Computed values

With r2SCAN, we obtain for K2NpIr3O12 (space group R-3m) an EFG tensor eigenvalue Vzz for K of 0.13 ×10²¹ V/m², a K quadrupolar coupling constant CQ (absolute value) of 0.195 MHz and a maximum potassium nuclear quadrupole resonance (NQR) frequency of 0.097 MHz.

Calculations on B3 beryllium telluride with r²SCAN+rVV10 yield a static dielectric constant of 8.1.

With r2SCAN, we obtain for theta-CuGa2 (space group P4/mmm, tetragonal) a net spin moment of 0.00 μB/atom.

Calculations on La3CuSiSe7 (space group P63, hexagonal) with PBEsol yield a harmonic average of the effective mass of holes over crystal directions of 0.796 m₀.

Calculations on Ti3Ta2Co2 (space group C2/m, monoclinic) with r2SCAN yield an EFG tensor eigenvalue Vzz for Ta of -12.2 ×10²¹ V/m², a Ta-site field-gradient asymmetry parameter of 0.60, a Ta quadrupolar coupling constant CQ (absolute value) of 932 MHz, a maximum tantalum nuclear quadrupole resonance (NQR) frequency of 192 MHz, an EFG tensor eigenvalue Vzz for Co of -4.99 ×10²¹ V/m² and a Co-site field-gradient asymmetry parameter of 1.

With r²SCAN+rVV10, we obtain for amorphous Hf76Ge24 oxide (remark: a learned potential made the glass; this method failed its lab check; its conductivities tend to be low) an Allen–Feldman thermal conductivity κAF at T = 600 K of 0.862 W/(m·K).

With HSE06, we obtain for Be2(NH3)B2N2F4 (space group P1) (carriers: holes) a hole mass mh along the lowest-mass direction with the HSE06 hybrid functional of 0.63 m₀, an assured hole density-of-states effective mass (HSE06) of 2.60 m₀, a valence band complexity factor Nv*K* from HSE06 of 4.5, an assured Nv*K* for holes (HSE06) of 4.5 and a minimum same-k energy spacing between the topmost valence band and the next near the valence band maximum in HSE06 of 2.67 eV.

Calculations on p-type conduction in L21 Ru2TiSn with HSE06+SOC yield a peak τ-scaled power factor σS²/τ at room temperature of 6.9 ×10¹⁰ W/(m K² s), a peak τ-scaled power factor σS²/τ at 600 K of 17 ×10¹⁰ W/(m K² s) and a peak τ-scaled power factor σS²/τ at 900 K of 29 ×10¹⁰ W/(m K² s).